Computed values

Within PET-MAD-S 1.6 (machine-learned potential), Sn9Si2C [P3m1] is found to have a unit cell volume (12 atoms) of 351.9 Å³.

SnTi3S8 [P-4] was studied in PBEsol, where its unit cell volume (Z = 1) equals 296.5 Å³.

Within r2SCAN+U, triclinic Mo7Si16PO47N [P1] is found to have a unit cell volume (Z = 1) of 843.8 Å³.

Within PET-OMat-S (machine-learned potential), tetragonal Co4RuAl3 [P4mm] is found to have a unit cell volume of 99.14 Å³ and a number of formula units Z of 1.

orthorhombic HfTaSiO6 [Imm2] was studied in r2SCAN, where its unit cell volume (18 atoms) equals 173.9 Å³ and its volume per atom equals 9.663 Å³.

Within GFN1-xTB (tight binding), cubic InN [F-43m] is found to have a unit cell volume (8 atoms) of 139.3 Å³.

Within r2SCAN, orthorhombic Be2(BO3)(OH) [Pbca] is found to have a unit cell volume (64 atoms) of 524.2 Å³.

Within PBEsol, Pb4CdS3Se2 [I4mm] is found to have a unit cell volume (Z = 2) of 513.2 Å³.

trigonal Ti2Nb2CN [P3m1] was studied in OFR2, where its unit cell volume (Z = 1) equals 78.95 Å³.

Within r2SCAN+rVV10, PdSiS3 [C2/m] is found to have a unit cell volume of 414.5 Å³ and a number of formula units Z of 4.

triclinic RbAsCl3F [P1] was studied in PBEsol, where its unit cell volume (6 atoms) equals 180.2 Å³.

orthorhombic Ag2HgSnTe4 [Fmm2] was studied in SevenNet-0 (machine-learned potential), where its unit cell volume equals 1122 Å³ and its number of formula units Z equals 4.

monoclinic MnCo4In3 [C2/m] was studied in PBEsol, where its unit cell volume equals 219.6 Å³, its number of atoms in the cell equals 16 and its volume per atom equals 13.72 Å³.

trigonal CaZn2As2 [P-3m1] was studied in LDA, where its unit cell volume equals 97.96 Å³, its number of formula units Z equals 1 and its volume per atom equals 19.59 Å³.

Ti3CuZn2 [P4mm] was studied in PET-OMat-S (machine-learned potential), where its unit cell volume (Z = 1) equals 91.79 Å³ and its volume per atom equals 15.30 Å³.

Within r2SCAN, trigonal Sr3HfGe2O9 [P-3m1] is found to have a unit cell volume (Z = 1) of 178.5 Å³ and a volume per atom of 11.90 Å³.